DFT results

thiospinel CuTi2S4 (Fd-3m) was studied in DFT (r2SCAN), where its mean on-site interatomic force constant (IFC) for Cu equals 97 N/m, its mean on-site interatomic force constant (IFC) for Ti equals 115 N/m and its mean on-site interatomic force constant (IFC) for S equals 149 N/m.

Within r2SCAN+U, NiCrO$_5$P (No. 15) is found to have a mean on-site interatomic force constant (IFC) for Ni of 210 N/m, a mean on-site interatomic force constant (IFC) for Cr of 373 N/m, a mean on-site interatomic force constant (IFC) for P of 1004 N/m and a mean on-site interatomic force constant (IFC) for O of 340 N/m.

AuSrO$_2$ (No. 12) was studied in DFT (r2SCAN), where its mean on-site interatomic force constant (IFC) for Sr equals 99 N/m, its mean on-site interatomic force constant (IFC) for Au equals 308 N/m and its mean on-site interatomic force constant (IFC) for O equals 167 N/m.

Within DFT (r2SCAN), Pt$_2$Eu (No. 227) is found to have a mean on-site interatomic force constant (IFC) for Eu of 86 N/m and a mean on-site interatomic force constant (IFC) for Pt of 157 N/m.

Sm$_2$SiO$_4$Se (No. 57) was studied in DFT (r2SCAN), where its mean on-site interatomic force constant (IFC) for Sm equals 186 N/m, its mean on-site interatomic force constant (IFC) for Si equals 721 N/m, its mean on-site interatomic force constant (IFC) for O equals 276 N/m and its mean on-site interatomic force constant (IFC) for Se equals 93 N/m.

Within r2SCAN+rVV10, CaSr$_5$Se$_6$ (No. 12) is found to have a mean on-site interatomic force constant (IFC) for Sr of 81 N/m, a mean on-site interatomic force constant (IFC) for Ca of 63 N/m and a mean on-site interatomic force constant (IFC) for Se of 77 N/m.

lanthanum monosilicate (No. 15) was studied in DFT (r2SCAN), where its mean on-site interatomic force constant (IFC) for La equals 199 N/m, its mean on-site interatomic force constant (IFC) for Si equals 718 N/m and its mean on-site interatomic force constant (IFC) for O equals 227 N/m.

Within DFT (r2SCAN), GaCuRbF$_6$ (No. 5) is found to have a mean on-site interatomic force constant (IFC) for Rb of 38 N/m, a mean on-site interatomic force constant (IFC) for Cu of 231 N/m, a mean on-site interatomic force constant (IFC) for Ga of 367 N/m and a mean on-site interatomic force constant (IFC) for F of 125 N/m.

Within r2SCAN+U, AlCo$_5$O$_8$ (No. 166) is found to have a mean on-site interatomic force constant (IFC) for Co of 389 N/m, a mean on-site interatomic force constant (IFC) for Al of 321 N/m and a mean on-site interatomic force constant (IFC) for O of 281 N/m.

Within r2SCAN+rVV10, Ga$_2$TeS$_2$ (No. 9) is found to have a mean on-site interatomic force constant (IFC) for Ga of 164 N/m, a mean on-site interatomic force constant (IFC) for Te of 134 N/m and a mean on-site interatomic force constant (IFC) for S of 139 N/m.

Bi$_2$OS$_2$ (No. 12) was studied in r2SCAN+rVV10, where its mean on-site interatomic force constant (IFC) for Bi equals 156 N/m, its mean on-site interatomic force constant (IFC) for O equals 173 N/m and its mean on-site interatomic force constant (IFC) for S equals 91 N/m.

Within r2SCAN+U, NiKAsO$_4$ (No. 148) is found to have a mean on-site interatomic force constant (IFC) for K of 43 N/m, a mean on-site interatomic force constant (IFC) for Ni of 206 N/m, a mean on-site interatomic force constant (IFC) for As of 761 N/m and a mean on-site interatomic force constant (IFC) for O of 252 N/m.

Within r2SCAN+rVV10, C$_2$H$_{12}$ClNNa$_2$O$_8$P$_2$ (No. 11) is found to have a mean on-site interatomic force constant (IFC) for Na of 59 N/m, a mean on-site interatomic force constant (IFC) for C of 714 N/m, a mean on-site interatomic force constant (IFC) for P of 987 N/m, a mean on-site interatomic force constant (IFC) for O of 427 N/m, a mean on-site interatomic force constant (IFC) for N of 912 N/m and a mean on-site interatomic force constant (IFC) for H of 238 N/m.

vlodavetsite (Ca$_2$Al(SO$_4$)$_2$ClF$_2$·4H$_2$O) was studied in DFT (r2SCAN), where its mean on-site interatomic force constant (IFC) for Ca equals 133 N/m, its mean on-site interatomic force constant (IFC) for Al equals 388 N/m, its mean on-site interatomic force constant (IFC) for H equals 264 N/m, its mean on-site interatomic force constant (IFC) for S equals 1245 N/m, its mean on-site interatomic force constant (IFC) for Cl equals 58 N/m and its mean on-site interatomic force constant (IFC) for O equals 444 N/m.

Within r2SCAN+U, MnNiNd$_2$O$_6$ double perovskite is found to have a mean on-site interatomic force constant (IFC) for Nd of 203 N/m, a mean on-site interatomic force constant (IFC) for Ni of 225 N/m, a mean on-site interatomic force constant (IFC) for Mn of 461 N/m and a mean on-site interatomic force constant (IFC) for O of 185 N/m.

Al$_4$CoLa (No. 51) was studied in DFT (r2SCAN), where its mean on-site interatomic force constant (IFC) for La equals 113 N/m, its mean on-site interatomic force constant (IFC) for Co equals 163 N/m and its mean on-site interatomic force constant (IFC) for Al equals 121 N/m.

Within DFT (r2SCAN), hafnium metal (No. 194) is found to have a mean on-site interatomic force constant (IFC) for Hf of 99 N/m.